Computed values

Formula  Symmetry  System  Functional  Remark  Result  observed
MgNbIrCu  F-43m  -  DFT-r2SCAN  -  Nb 4d partial density of states at the Fermi level per eV per Nb atom 2.62; Ir 5d partial density of states at the Fermi level per eV per Ir atom 0.93; Cu 3d partial density of states at the Fermi level per eV per Cu atom 0.52  -
TbMnSi  Pnma  -  DFT-r2SCAN  4f moments left out  fractional change in magnetic moment per fractional change in volume 0.67; bulk modulus under hydrostatic loading 82.9 GPa  -
CaBi2NiO6  P21/c  -  r²SCAN+U  -  hull distance 106 meV/atom; density ρ 7.83 g/cm3; spin-orbit-corrected formation energy per atom -1.470 eV/atom  -
Ca5Cu3  P4/mmm  -  DFT-r2SCAN  -  minimum Ca–Cu interatomic distance 3.06 Å  -
AsCl2Br  P1  at 6 GPa  HSE06+D3  -  calculated Eg^dir 2.351 eV  -
LuIn2AuO6  P-1  -  DFT-HSE06  without LO-TO splitting  highest Γ-point phonon frequency 677 cm^-1  -
La2MnAgC  P4/mmm  -  DFT-r2SCAN  -  product of resistivity and electron mean free path along the least favourable axis 38.2 ×10⁻¹⁶ Ω m²  -
Cd6SnSi5P9As3  P1  small pair separation  SOGGA11  -  calculated largest energy gap near the Fermi level 0.914 eV; calculated gap between the highest occupied and lowest unoccupied levels 0.914 eV  -
A-site-ordered perovskite NdCu3Fe4O12  -  -  r²SCAN+U  without LO-TO splitting  highest Γ-point phonon frequency 597 cm^-1  -
Ba3Sn2VO9  C2/m  -  r²SCAN+U  -  valence-band separation Ev1 − Ev2 within the VBM spin channel 0.97 eV  -
BaAl2GeS6  P1  -  DFT-r2SCAN  -  static dielectric constant κ 12.6  -
ZnTa2O6  Imm2  -  DFT-HSE06  -  calculated direct band gap 4.53 eV; calculated fundamental gap including spin–orbit effects 4.41 eV; calculated minimum direct band gap with spin-orbit coupling 4.48 eV  ZnTa2O6 (Pbcn): band gap 4.36 eV
YbNiCu4  F-43m  -  DFT-r2SCAN  -  lightness (L*) 87; redness (a*) -5; b* (CIELAB color) 15; chroma C* 15  -
AcRhPbO  P4/nmm  -  DFT-r2SCAN  -  DOS at the Fermi level (SOC included) 0.16 per eV per atom  -
AlB2(10-11) on an orthorhombic BaTiO3(100) substrate  -  -  r²SCAN+rVV10  this method failed a lab check: work of separation  separation work 1.49 J/m2  -
Ca5Rh2  C2/c  -  DFT-r2SCAN  -  shear modulus of elasticity 18.4 GPa; modulus of elasticity in tension 47.2 GPa; Poisson's ratio σ 0.29; density ρ 3.43 g/cm3; bulk modulus under hydrostatic loading 35.9 GPa; universal elastic anisotropy index 0.57  -
LaAuZnAl2  I-4m2  -  DFT-r2SCAN  -  g(EF) 0.36 per eV per atom  -
BeGeAsP  I212121  -  DFT-r2SCAN  -  powder SHG coefficient 33.8 pm/V; d_max for E(2ω) ∥ E(ω) 46.1 pm/V; Miller's delta 0.042 pm/V  -
cubic ZnSe  -  -  DFT-r2SCAN  -  vibrational contribution to the free energy at 50 K 28 meV/atom; vibrational contribution to the free energy at 100 K 23 meV/atom; vibrational contribution to the free energy at 200 K 2 meV/atom; vibrational contribution to the free energy at 298 K -30 meV/atom; vibrational contribution to the free energy at 600 K -172 meV/atom; vibrational contribution to the free energy at 1000 K -420 meV/atom  -
ordered In0.25Ga0.75As0.25Sb0.75  R3m  -  r²SCAN+D3(BJ)-ATM  -  V/N 28.5 Å^3/atom  -
Mg2BeS3  Cc  +1.5% [010]/[001] shear strain  DFT-r2SCAN  -  lowest zone-center optical phonon frequency (negative if imaginary) 101.2 cm^-1; orientationally averaged electronic relative permittivity εr,∞ 4.157; n_avg (long-wavelength limit, mean over directions) 2.039  -
SrCa7Mn7CrO21  P1  -  r²SCAN+U  -  saturation magnetisation μ_0M_s 0.55 T; spin polarization P at the Fermi energy 100 %  -
BaMg4In8  C2/m  Va_Mg⁰ center, 26-atom simulation cell  DFT-HSE06  -  density of states within about 0.4 eV of the Fermi energy 0.384 states/eV per atom  -
PbHOBr  P63mc  -  DFT-HSE06  -  lowest zone-center optical phonon frequency (negative if imaginary) 26.99 cm^-1  -